Computed values

Within DFT (r2SCAN), LaNi2Si in R-3m is found to have a percent a-axis strain at 1% volumetric strain of 0.30 and a percent expansion of the c axis for 1% volume expansion of 0.41.

BaSrHgSn in P4/mmm (1 + 1 superlattice) was studied in WC, where its calculated E_gap equals 0.00 eV.

monoclinic ZrLi₂Se₃ in C2/m, No. 12 was studied in hybrid DFT (HSE06), where its calculated E_gap equals 1.73 eV.

the YIn₀.₇₅Al₀.₂₅O₃/BaGe₀.₇₅Ti₀.₂₅O₃ interface, coherently strained to (001)-oriented PrScO₃ was studied in a dielectric-dependent hybrid + spin-orbit coupling, where its valence band offset of YIn0.75Al0.25O3 with respect to BaGe0.75Ti0.25O3 equals 0.106 eV, its calculated Eg(YAl₀.₂₅In₀.₇₅O₃) equals 5.189 eV and its calculated Eg(BaTi₀.₂₅Ge₀.₇₅O₃) equals 3.222 eV.

Within PBEsol+DMFT at 600 K with a fixed double counting, paramagnetic, monoclinic Ga₄Pd₇Co in Pm, No. 6 (double counting: fixed, bands: pbesol, kelvin: 600) is found to have an energy gap from paramagnetic DMFT of 0.0 eV, a mass renormalisation factor within DMFT of 2.89, a DMFT Sommerfeld coefficient per mole of formula units of 35.4 mJ/(mol K²), a largest long-lived local moment along one axis in paramagnetic DMFT of 1.40 μB and a largest unscreened (instantaneous) local moment along one axis within DMFT of 1.78 μB.

Within r2SCAN+U, Ag3FeO4 in I-42m is found to have a L* (CIELAB colour) of 32, an a* coordinate in CIELAB color space of -3, a b* of -22 and a CIELAB chroma of 22.

Ba3Ga4Sn7 in C2/m was studied in DFT (r2SCAN), where its nearest-neighbour Ga–Sn distance equals 2.78 Å and its nearest-neighbour Ba–Ga distance equals 3.42 Å.

Within HSE06 + spin-orbit coupling, p-type transport in orthorhombic arsenic pentasulfide (As₂S₅) in Fdd2, No. 43 is found to have a Seebeck coefficient α for a doping density of 1e+18/cm³ at 300 K of 622 μV/K, a Seebeck coefficient α for a doping density of 1e+19/cm³ at 300 K of 424 μV/K, a Seebeck coefficient α for a doping density of 1e+20/cm³ at 300 K of 231 μV/K and a Seebeck coefficient α for a doping density of 1e+21/cm³ at 300 K of 80 μV/K.

trigonal Mo₄W₃Ta₂ in P3̄m1, No. 164 was studied in AM05 (remark: doubtful), where its density of states within about 0.2 eV of the Fermi energy equals 0.420 states/eV per atom.

Within rVV10, an ultrathin sheet of rhombohedral Pt₂HfS₆ in R3̄, No. 148 (3-layer stack) is found to have a cleaving energy of 0.42 J/m^2.

tetragonal Al₃CoRu₂ in P4/mmm, No. 123 was studied in PET-OMat-S (machine-learned potential), where its K0 equals 185 GPa.

rhombohedral PtBeF₆ in R3̄, No. 148 was studied in DFT (r2SCAN), where its nearest-neighbour Be–F distance equals 1.75 Å and its nearest-neighbour Pt–F distance equals 1.95 Å.

Within DFT (r2SCAN), monoclinic Ag₆PtPd₂ in C2/m, No. 12 is found to have a ħω_p of 5.32 eV, a square root of the mean-square Fermi velocity of 8.54 ×10⁵ m/s, a ρλ of 15.5 ×10⁻¹⁶ Ω m², a minimum plasma energy ħω_p of 4.71 eV, a largest intraband plasma frequency of 5.77 eV and a resistivity × MFP along the best axis of 13.6 ×10⁻¹⁶ Ω m².

Within GW (G0W0@r2SCAN), triclinic cadmium pyroborate (Cd₂B₂O₅) in P1̄, No. 2 is found to have a calculated E_gap of 5.12 eV.

tetragonal GaZn₄Pd₃Sr₂ in P4̄m2, No. 115 was studied in DFT (r2SCAN), where its absorptive part of the interband relative permittivity at 0.5 eV equals 58, its absorptive part of the interband relative permittivity at 0.75 eV equals 57, its absorptive part of the interband relative permittivity at 1 eV equals 42, its absorptive part of the interband relative permittivity at 1.25 eV equals 24, its absorptive part of the interband relative permittivity at 1.5 eV equals 25 and its absorptive part of the interband relative permittivity at 2 eV equals 14.

Ba3Pt2Ag2Zn4 in P-3m1 was studied in DFT (r2SCAN), where its resistivity × MFP, worst axis equals 46.7 ×10⁻¹⁶ Ω m².

Within DFT (r2SCAN), monoclinic Li₅SbO₅ in C2/m, No. 12 is found to have a nearest-neighbour Li–O distance of 1.94 Å and a nearest-neighbour Sb–O distance of 1.97 Å.

Within DFT (r2SCAN), a (0001)-oriented trigonal Cu₂Ni surface in P3̄m1, No. 164 (6.1 Å thick film) is found to have an average nearest-neighbor distance ⟨dNN⟩ of 2.477 Å, a vertical distance between the film's topmost and bottommost nuclei of 4.033 Å and a minimum atomic pair distance r_min of 2.477 Å.

triclinic C₆H₁₅NO₂ in P1̄, No. 2 was studied in r2SCAN+rVV10, where its E above hull equals 46 meV atom⁻¹, its energy of cohesion equals 4.22 eV/atom and its crystal density equals 1.15 g/cm^3.

orthorhombic Ru₃Ho₂Ge₅ in Ibam, No. 72 was studied in r2SCAN+DMFT at 600 K with a fixed double counting (remark: 4f levels left out), where its magnetic-ion PDOS normalized to the total DOS at the poorer DMFT gap edge (0 when the gap is absent or determined by a wide band) equals 0.00 %.

Within PBE0, Ga on Si's site next to P on Si's site in alpha-quartz SiO2 in P3221 is found to have a donor level (0/1+) above Ev of 0.86 eV.

rhombohedral Ga₄Ir₂Mn in R3̄m, No. 166 was studied in DFT (r2SCAN), where its DOS at EF with SOC equals 0.26 per eV per atom.

Within r2SCAN+rVV10, La2SnAs in Cmcm is found to have an absorptive part of the interband relative permittivity at 3 eV of 12 and an absorptive part of the interband relative permittivity at 5 eV of 7.7.

trigonal Sn₇Ge₃PbSi in P3m1, No. 156 (P = 3 GPa) was studied in DFT (r2SCAN), where its lowest ω_opt(Γ) (< 0 if imaginary) equals 24.75 cm⁻¹.

orthorhombic ZnNi₅Sc₆ in Cmmm, No. 65 was studied in DFT (r2SCAN), where its C44 equals 49.9 GPa, its C55 equals 49.2 GPa and its C66 equals 44.1 GPa.

The (010) surface of Ag2MnCr2Se6 in C2/m (ending in CrSe2 over Ag, from the bulk band edges) was studied in DFT (r2SCAN), where its surface ionisation energy equals 5.18 eV.

the BaSn₀.₅Zr₀.₅O₃/SrHf₀.₂₅Zr₀.₇₅O₃ interface, coherently strained to (001)-oriented LaInO₃ was studied in a dielectric-dependent hybrid + spin-orbit coupling (remark: this method failed a lab check: barrier for electrons), where its conduction band offset of SrHf0.25Zr0.75O3 with respect to BaSn0.5Zr0.5O3 equals -0.597 eV.

the trigonal platinum disulfide (0001)/cubic carbon(110) interface was studied in r2SCAN+rVV10, where its minimum distance across the interface d_min equals 1.90 Å.

monoclinic Pt₃Pd₂Sb₂ in C2/m, No. 12 was studied in DFT (r2SCAN), where its absorptive part of the interband relative permittivity at 3 eV equals 11 and its absorptive part of the interband relative permittivity at 5 eV equals 7.8.

tetragonal TaRu₂Ge in I4/mmm, No. 139 was studied in DFT (r2SCAN), where its Ru magnetic moment equals 0.45 μB.

monoclinic SnPbK₂GeSe₄ in Cm, No. 8 was studied in DFT (LDA) (remark: doubtful: it includes the strain energy of another functional's geometry), where its ΔH_mix relative to K₂PbSn₂Se₄ (C2/m) and K₂PbGe₂Se₄ (C2/m) equals -3.253 meV atom⁻¹.

monoclinic Al₂In₅Sc₄ in P2/m, No. 10 was studied in DFT (r2SCAN), where its Al 3p orbital occupancy per atom equals 2.3 and its centroid of the occupied Al 3p PDOS (EF = 0) equals -2.91 eV.